Crystal  Space group  System  measured  Method  Calculated band gap [eV]
WInAlO6  P312, #149  -2% biaxial strain in the (10-10) plane  -  PBE0  4.5
ZrHfRu  I4mm  -  -  PBEsol+DMFT  0.0
Ba4Ca2Sn9O24  C2/m  -  -  DFT-HSE06  3.9
OsK2NCl5  Pnma, #62  -  -  DFT-HSE06  3.3
TiS2  P63/mmc  -  TiS2 (C6, P-3m1): optical gap 0.7 eV (298 K, Ti1+xS2, x near 0)  LDA (VWN)  0.0
MnRbBr3  P63cm, #185  -  -  DFT-HSE06  4.7
Ba2CdPuS5  Cmc21  -  -  r2SCAN+rVV10  0.7
RaLi2Se2  I4/mmm, #139  -  -  DFT-HSE06  2.8